Simulation summary

stannite Cu2ZnSiTe4 in I-42m, Si on Zn's site
functional: r2SCAN+rVV10 with HSE06 band edges
transition level above valence band (+2/+1): 0.23 eV
transition level below conduction band (+2/+1): 0.80 eV
transition level above valence band (+1/0): 0.40 eV
transition level below conduction band (+1/0): 0.63 eV

B-type Sc2O3 in C2/m, monoclinic, Sc_i
functional: r2SCAN with HSE06 band edges
transition level above valence band (+3/+2): 3.80 eV
transition level below conduction band (+3/+2): 1.43 eV
transition level above valence band (+2/+1): 4.20 eV
transition level below conduction band (+2/+1): 1.03 eV
transition level above valence band (+1/0): 5.18 eV

β-Ga2O3, Sn_Ga–N_O pair
functional: HSE06
transition level above valence band (+2/+1): 1.15 eV
transition level below conduction band (+2/+1): 3.04 eV
transition level above valence band (+1/0): 1.71 eV
transition level below conduction band (+1/0): 2.47 eV

CuBSeS in Cc, monoclinic, Mg_Cu
functional: HSE06
transition level above valence band (+1/-1): 2.01 eV
transition level below conduction band (+1/-1): 0.36 eV

Bi25GaO39 in P1, Mg on Ga's site
functional: HSE06
transition level above valence band (+2/+1): 0.71 eV
transition level below conduction band (+2/+1): 2.72 eV
transition level above valence band (+1/-1): 0.74 eV
transition level below conduction band (+1/-1): 2.68 eV

Ca3Al2O6 in I4/mmm, interstitial Ca
functional: r2SCAN with HSE06 band edges
remark: further charges may be stable
transition level above valence band (+2/+1): 3.31 eV
transition level below conduction band (+2/+1): 0.90 eV
transition level above valence band (+1/0): 3.75 eV
transition level below conduction band (+1/0): 0.46 eV

fluorite CaF2, Cu_i
functional: HSE06
transition level above valence band (+2/+1): 3.22 eV
transition level below conduction band (+2/+1): 6.23 eV
transition level above valence band (+1/0): 7.51 eV
transition level below conduction band (+1/0): 1.93 eV
transition level above valence band (0/-1): 7.67 eV
transition level below conduction band (0/-1): 1.78 eV

ScTbRb2Te4 in P2/m, monoclinic, V_Sc
functional: HSE06
remark: 4f levels left out
transition level above valence band (-1/-3): 0.76 eV
transition level below conduction band (-1/-3): 0.95 eV

brannerite-type V2ZnO6 in C2/m, monoclinic, v_Zn
functional: HSE06
transition level above valence band (+4/+3): 0.42 eV
transition level below conduction band (+4/+3): 3.56 eV
transition level above valence band (+3/+2): 0.85 eV
transition level below conduction band (+3/+2): 3.14 eV

Hg2MgS3 in Imm2, orthorhombic, V_S, 4d site at (0, 0.16, 0.25)
functional: DD-RSH-CAM
transition level above valence band (+2/0): 1.49 eV
transition level below conduction band (+2/0): 0.47 eV

amorphous WO3, H_O, average over sites
functional: HSE06
remark: this method failed its lab check; a learned potential made the glass
transition level above valence band (+1/0): 3.44 eV
transition level below conduction band (+1/0): 0.33 eV

monoclinic ZrO2, Si_Zr
functional: r2SCAN with HSE06 band edges
remark: further charges may be stable
transition level above valence band (0/-1): 4.56 eV
transition level below conduction band (0/-1): 0.65 eV
transition level above valence band (-1/-2): 4.88 eV
transition level below conduction band (-1/-2): 0.33 eV

AlLa3O6 in Cmc2_1, orthorhombic, V_O, 8b (0.16, 0.01, 0.27)
functional: HSE06
transition level above valence band (+2/+1): 3.53 eV
transition level below conduction band (+2/+1): 2.27 eV
transition level above valence band (+1/0): 4.69 eV
transition level below conduction band (+1/0): 1.11 eV
transition level above valence band (0/-1): 5.46 eV
transition level below conduction band (0/-1): 0.34 eV

alpha-quartz SiO2 in P3_221, trigonal, Li_i–N_O pair
functional: HSE06
remark: the host may rearrange around N_O–Li_i(-2); some electrons of N_O–Li_i(-2) may be the host's own
transition level above valence band (0/-2): 7.60 eV
transition level below conduction band (0/-2): 0.18 eV

pseudowollastonite (CaSiO3) in C2/c, monoclinic, V_O, 8f site at (0.15, 0.15, 0.19)
functional: HSE06
remark: further charges may be stable
transition level above valence band (+1/0): 3.04 eV
transition level below conduction band (+1/0): 3.50 eV

Sr3In2P4 in Pnnm, La on Sr's site, site 2a at 0 0 0
functional: r2SCAN+rVV10 with HSE06 band edges
transition level above valence band (+1/0): 1.32 eV
transition level below conduction band (+1/0): 0.01 eV

VGaO4 in Cmcm, orthorhombic, Ga_i
functional: HSE06
remark: further charges may be stable
transition level above valence band (0/-1): 4.12 eV
transition level below conduction band (0/-1): 0.65 eV

NbGaBa2O6 in Fm-3m, cubic, V_Nb
functional: r2SCAN with HSE06 band edges
transition level above valence band (0/-2): 1.86 eV
transition level below conduction band (0/-2): 2.95 eV
transition level above valence band (-2/-5): 1.86 eV
transition level below conduction band (-2/-5): 2.95 eV

Rb2OHBr in P2_1/m, monoclinic, S_Br
functional: HSE06
transition level above valence band (+1/0): 0.78 eV
transition level below conduction band (+1/0): 4.27 eV
transition level above valence band (0/-1): 2.49 eV
transition level below conduction band (0/-1): 2.56 eV

hexagonal La2O3 in P-3m1, trigonal, H_i–Zr_La pair
functional: HSE06
transition level above valence band (+2/0): 3.36 eV
transition level below conduction band (+2/0): 1.95 eV
transition level above valence band (0/-2): 4.88 eV
transition level below conduction band (0/-2): 0.43 eV

Sr4As2O in I4/mmm, tetragonal, Gd_Sr, 4c lattice site at (0, 0.5, 0) in reduced coordinates
functional: HSE06
remark: 4f levels left out
transition level above valence band (+1/0): 1.83 eV
transition level below conduction band (+1/0): 0.00 eV

NaCl-type CdS, In_Cd
functional: HSE06
transition level above valence band (+1/0): 1.24 eV
transition level below conduction band (+1/0): 0.00 eV
lab value: CdS (P63mc): defect level below the conduction band = 33.8 meV, or 0.0338 eV (for In, donor, Cd site), defect level below the conduction band = 0.03 eV (for In, donor, Cd site)

MgAs2 in I4_122, tetragonal, Se_As
functional: r2SCAN with HSE06 band edges
transition level above valence band (+1/0): 1.24 eV
transition level below conduction band (+1/0): 0.25 eV
transition level above valence band (0/-1): 1.40 eV
transition level below conduction band (0/-1): 0.09 eV

Zn3LaAs3 in Pnma, orthorhombic, H_i
functional: DD-RSH-CAM
transition level above valence band (+1/0): 0.32 eV
transition level below conduction band (+1/0): 0.00 eV

Ga7InO12 in P-1, triclinic, In_i
functional: HSE06
remark: further charges may be stable
transition level above valence band (+2/+1): 3.35 eV
transition level below conduction band (+2/+1): 0.59 eV
transition level above valence band (+1/0): 3.91 eV
transition level below conduction band (+1/0): 0.03 eV

diamond cubic Si in Fd-3m, As on Si's site next to interstitial Ni
functional: HSE06
remark: As_Si–Ni_i(0) is lower with its parts further apart
transition level above valence band (+1/0): 1.10 eV
transition level below conduction band (+1/0): 0.05 eV

sinnerite (Cu6As4S9), F_S, crystallographic site 1a located at 0.25, 0.49, 1.01
functional: HSE06
remark: further charges may be stable
transition level above valence band (0/-1): 0.37 eV
transition level below conduction band (0/-1): 0.74 eV

Mo10Ag6O33 in P-1, triclinic, Sr_Ag, atomic position 2i: 0.16, 0.48, 0.21
functional: HSE06
remark: further charges may be stable
transition level above valence band (+1/0): 2.65 eV
transition level below conduction band (+1/0): 0.47 eV

Zn2TeSe in Cm, interstitial H
functional: DD-RSH-CAM
transition level above valence band (+1/-1): 1.39 eV
transition level below conduction band (+1/-1): 1.20 eV

β-Al2SrO4 in P6_3, hexagonal, H_i
functional: r2SCAN with HSE06 band edges
transition level above valence band (+1/-1): 3.93 eV
transition level below conduction band (+1/-1): 1.90 eV

Ga7InN8 in Cm, monoclinic, V_N, crystallographic site 2a located at 0.69, 0, 0.0
functional: DD-RSH-CAM
remark: further charges may be stable
transition level above valence band (+3/+1): 1.04 eV
transition level below conduction band (+3/+1): 2.03 eV
transition level above valence band (+1/0): 3.04 eV
transition level below conduction band (+1/0): 0.02 eV

ScY3O6 in Cmc2_1, orthorhombic, H_i
functional: HSE06
transition level above valence band (+1/-1): 3.43 eV
transition level below conduction band (+1/-1): 1.97 eV